First-principles data

When HgCoPu2O8 [Cmmm] is calculated with r2SCAN+U, the modulus of the Co atomic spin moment with SO coupling is 2.53 μ_B and the modulus of the Pu atomic spin moment with SO coupling is 1.75 μ_B.
When KFeNpN3 [#2] is calculated with r2SCAN, the modulus of the Fe atomic spin moment with SO coupling is 2.45 μ_B and the modulus of the Np atomic spin moment with SO coupling is 1.55 μ_B.
When AcPuTe2 [#166] is calculated with r2SCAN+rVV10, the modulus of the Pu atomic spin moment with SO coupling is 5.18 μ_B and the net spin moment with SOC is 5.68 μB per formula unit.
When TlPuO4 [#14] is calculated with r2SCAN, the modulus of the Pu atomic spin moment with SO coupling is 0.90 μ_B.
When FrZnVF6 [#74] is calculated with r2SCAN+U, the modulus of the V atomic spin moment with SO coupling is 1.52 μ_B.
When Ba4NpHf3O12 [#229] is calculated with r2SCAN+U, the modulus of the Np atomic spin moment with SO coupling is 2.42 μ_B.
We ran r2SCAN+rVV10 on neptunium tetrabromide [#12] and found that its modulus of the Np atomic spin moment with SO coupling is 2.78 μ_B and its net spin moment with SOC is 2.88 μB per formula unit.
We ran r2SCAN+rVV10 on CeAcS3 [#62] and found that its modulus of the Ce atomic spin moment with SO coupling is 0.97 μ_B.
When VPd3Pt2 [#65] is calculated with r2SCAN, the modulus of the V atomic spin moment with SO coupling is 1.47 μ_B and the net spin moment with SOC is 1.35 μB per formula unit.
When CsK2UF8 [#139] is calculated with r2SCAN+U, the modulus of the U atomic spin moment with SO coupling is 0.77 μ_B and the net spin moment with SOC is 0.90 μB per formula unit.
When Ce2ReC2 [Pnma] is calculated with r2SCAN, the modulus of the Ce atomic spin moment with SO coupling is 0.50 μ_B.
When Pu2Rh3Al [R-3m] is calculated with r2SCAN, the modulus of the Pu atomic spin moment with SO coupling is 4.30 μ_B.
When Tl4PbPu3O12 [#229] is calculated with r2SCAN, the modulus of the Pu atomic spin moment with SO coupling is 1.80 μ_B and the net spin moment with SOC is 5.64 μB per formula unit.
We ran r2SCAN on VWSn [#139] and found that its modulus of the V atomic spin moment with SO coupling is 0.86 μ_B and its net spin moment with SOC is 0.84 μB per formula unit.
We ran r2SCAN+U on monoclinic double perovskite Sr2CrSbO6 [#12] and found that its modulus of the Cr atomic spin moment with SO coupling is 2.43 μ_B.
When Sc3CoAu2 [#123] is calculated with r2SCAN, the modulus of the Co atomic spin moment with SO coupling is 1.50 μ_B.
We ran r2SCAN+U on RbPu2Cl7 [Cmmm] and found that its modulus of the Pu atomic spin moment with SO coupling is 4.54 μ_B.
We ran r2SCAN on HfCoAl [#189] and found that its modulus of the Co atomic spin moment with SO coupling is 0.90 μ_B and its net spin moment with SOC is 0.28 μB per formula unit.
We ran r2SCAN on La3Sc2Sn3 [#193] and found that its modulus of the La atomic spin moment with SO coupling is 0.18 μ_B, its modulus of the Sc atomic spin moment with SO coupling is 0.43 μ_B and its net spin moment with SOC is 2.76 μB per formula unit.
We ran r2SCAN+U on PbCuF6 [P-1] and found that its modulus of the Cu atomic spin moment with SO coupling is 0.82 μ_B.
We ran r2SCAN on VPt6Al [P4/mmm] and found that its modulus of the V atomic spin moment with SO coupling is 1.38 μ_B.
We ran r2SCAN on HfCo4Sn [#216] and found that its modulus of the Hf atomic spin moment with SO coupling is 0.32 μ_B, its modulus of the Co atomic spin moment with SO coupling is 1.72 μ_B and its net spin moment with SOC is 6.05 μB per formula unit.
When Mn2NiPt6 [Fmmm] is calculated with r2SCAN, the modulus of the Mn atomic spin moment with SO coupling is 3.87 μ_B and the modulus of the Ni atomic spin moment with SO coupling is 0.98 μ_B.
We ran r2SCAN on Ti6Fe5Pt [#65] and found that its modulus of the Ti atomic spin moment with SO coupling is 0.71 μ_B and its net spin moment with SOC is 2.02 μB per formula unit.
When Rb2FePu3O12 [#12] is calculated with r2SCAN+U, the modulus of the Fe atomic spin moment with SO coupling is 3.90 μ_B and the net spin moment with SOC is 9.81 μB per formula unit.
We ran r2SCAN on HfCrAl6 [#123] and found that its modulus of the Cr atomic spin moment with SO coupling is 3.00 μ_B and its net spin moment with SOC is 2.93 μB per formula unit.
When Ni2PdPt3 [P4/mmm] is calculated with r2SCAN, the modulus of the Ni atomic spin moment with SO coupling is 1.01 μ_B, the modulus of the Pd atomic spin moment with SO coupling is 0.24 μ_B, the modulus of the Pt atomic spin moment with SO coupling is 0.37 μ_B and the net spin moment with SOC is 3.19 μB per formula unit.
When InZrI6 [#5] is calculated with r2SCAN+rVV10, the modulus of the In atomic spin moment with SO coupling is 0.18 μ_B and the modulus of the Zr atomic spin moment with SO coupling is 0.23 μ_B.
When Ca3Cu2O4I2 [#139] is calculated with r2SCAN+rVV10, the modulus of the Cu atomic spin moment with SO coupling is 0.49 μ_B.
When Mn5PdPt6 [Immm] is calculated with r2SCAN, the modulus of the Pd atomic spin moment with SO coupling is 0.22 μ_B.
We ran r2SCAN on HfMnAl2 [#123] and found that its modulus of the Mn atomic spin moment with SO coupling is 3.61 μ_B.
When RbNiSnS3 [#11] is calculated with r2SCAN+rVV10, the modulus of the Ni atomic spin moment with SO coupling is 0.77 μ_B.